{"compound": "1T-VTe₂", "space_group": "No. 164", "system": "spins alternating (10-10) planes", "method": "rev-vdW-DF2", "theoretical electronic band gap [eV]": 0.00}
{"compound": "H1 Nb1 Te2", "space_group": "No. 160", "method": "HSE06+D3(BJ)", "theoretical electronic band gap [eV]": 1.15}
{"compound": "Au1 Ni8", "space_group": "No. 139", "method": "r2SCAN with spin–orbit coupling", "Au orbital magnetic moment (spin quantization axis along c) [μB]": 0.031, "orbital magnetic moment of gold with spins along the a axis [μB]": 0.031}
{"compound": "SrCaPtZn", "space_group": "Amm2", "method": "r²SCAN", "Sr 4d partial density of states at the Fermi level per eV per Sr atom": 0.66, "Ca 3d partial density of states at the Fermi level per eV per Ca atom": 0.43, "Pt 5d partial density of states at the Fermi level per eV per Pt atom": 0.13, "Zn 3d partial density of states at the Fermi level per eV per Zn atom": 0.008}
{"compound": "Al4 Cr2 Zr1", "space_group": "No. 139", "method": "r²SCAN", "Weiss temperature [K]": -1660}
{"compound": "As4 Be8 Cd1 K1 Ni12", "space_group": "No. 47", "method": "r²SCAN", "net spin moment [μB/atom]": 0.00}
{"compound": "KHgSbS3", "space_group": "C2/c", "method": "r2SCAN+rVV10", "absolute value of eQV_zz/h at the antimony nucleus [MHz]": 403, "highest ν_NQR(Sb) [MHz]": 121}
{"compound": "LiAlP2S6", "space_group": "C2/c", "method": "r2SCAN+rVV10", "G [GPa]": 18.1, "elastic modulus (E) [GPa]": 44.1, "Poisson's ratio σ": 0.22, "density ρ [g/cm3]": 2.34, "incompressibility K [GPa]": 20.9, "universal anisotropic index": 3.9}